Computed values

Q: What does r2SCAN give for Mg$_{4}$Ir$_{7}$P$_{6}$ (No. 229)?
A: The mean Bader basin volume (Mg) is 5.2 Å³, the mean Bader basin volume (Ir) is 18.5 Å³ and the mean Bader basin volume (P) is 15.8 Å³.

Task: estimate the r2SCAN result for Ba$_{6}$RhAgAu$_{2}$ (No. 146).
Answer: mean Bader basin volume (Ba) 39.3 Å³, mean Bader basin volume (Rh) 44.6 Å³, mean Bader basin volume (Ag) 49.0 Å³ and mean Bader basin volume (Au) 48.5 Å³

Task: estimate the r2SCAN result for ZnMnCr$_{4}$S$_{8}$ (No. 216).
Answer: mean Bader basin volume (Zn) 13.6 Å³, mean Bader basin volume (Mn) 13.7 Å³, mean Bader basin volume (Cr) 9.6 Å³ and mean Bader basin volume (S) 23.4 Å³

Task: estimate the r2SCAN result for Ta$_{4}$Rh$_{5}$Ir$_{4}$ (No. 87).
Answer: mean Bader basin volume (Ta) 12.1 Å³, mean Bader basin volume (Rh) 15.3 Å³ and mean Bader basin volume (Ir) 17.7 Å³

Q: What does r2SCAN give for MgRhSn (No. 189)?
A: The mean Bader basin volume (Mg) is 5.9 Å³, the mean Bader basin volume (Rh) is 25.2 Å³ and the mean Bader basin volume (Sn) is 22.9 Å³.

Task: estimate the r2SCAN result for RbTaTeO$_{6}$ (No. 74).
Answer: mean Bader basin volume (Rb) 28.9 Å³, mean Bader basin volume (Ta) 8.9 Å³, mean Bader basin volume (Te) 8.2 Å³ and mean Bader basin volume (O) 15.0 Å³

Q: What does r2SCAN give for SrPdIO$_{6}$ (No. 5)?
A: The mean Bader basin volume (Sr) is 17.8 Å³, the mean Bader basin volume (Pd) is 13.1 Å³, the mean Bader basin volume (I) is 8.6 Å³ and the mean Bader basin volume (O) is 14.9 Å³.

Q: What does r2SCAN+rVV10 give for Cs2LiAcBr6 (P21/c)?
A: The mean Bader basin volume (Cs) is 40.8 Å³, the mean Bader basin volume (Li) is 3.9 Å³, the mean Bader basin volume (Ac) is 24.7 Å³ and the mean Bader basin volume (Br) is 42.4 Å³.

Task: estimate the r2SCAN result for V$_{4}$MoIr$_{5}$ (No. 123).
Answer: mean Bader basin volume (V) 9.1 Å³, mean Bader basin volume (Mo) 12.7 Å³ and mean Bader basin volume (Ir) 18.1 Å³

Task: estimate the r2SCAN result for normal spinel magnesium gallium oxide.
Answer: mean Bader basin volume (Mg) 5.2 Å³, mean Bader basin volume (Ga) 6.9 Å³ and mean Bader basin volume (O) 13.3 Å³

Task: estimate the r2SCAN+rVV10 result for Ba$_{6}$Sb$_{2}$AsTe (No. 14).
Answer: mean Bader basin volume (Ba) 35.3 Å³, mean Bader basin volume (Sb) 67.4 Å³, mean Bader basin volume (As) 47.6 Å³ and mean Bader basin volume (Te) 56.3 Å³

Q: What does r2SCAN give for Ba2SrPd9 (R-3m)?
A: The mean Bader basin volume (Ba) is 22.9 Å³, the mean Bader basin volume (Sr) is 18.2 Å³ and the mean Bader basin volume (Pd) is 19.6 Å³.

Task: estimate the r2SCAN result for Zr2Ni6Zn (P-3m1).
Answer: mean Bader basin volume (Zr) 13.5 Å³, mean Bader basin volume (Ni) 13.3 Å³ and mean Bader basin volume (Zn) 12.5 Å³

Task: estimate the r2SCAN result for ordered Sr$_{0.5}$Ca$_{0.5}$Au$_{2}$In (No. 166).
Answer: mean Bader basin volume (Sr) 19.2 Å³, mean Bader basin volume (Ca) 13.5 Å³, mean Bader basin volume (Au) 28.6 Å³ and mean Bader basin volume (In) 21.5 Å³

Q: What does r2SCAN give for NiSiAsP2 (Cm)?
A: The mean Bader basin volume (Ni) is 11.6 Å³, the mean Bader basin volume (Si) is 11.4 Å³, the mean Bader basin volume (As) is 18.6 Å³ and the mean Bader basin volume (P) is 20.0 Å³.

Q: What does r2SCAN+rVV10 give for KCuThSe$_{3}$ (No. 63)?
A: The mean Bader basin volume (K) is 21.2 Å³, the mean Bader basin volume (Cu) is 15.1 Å³, the mean Bader basin volume (Th) is 21.4 Å³ and the mean Bader basin volume (Se) is 35.0 Å³.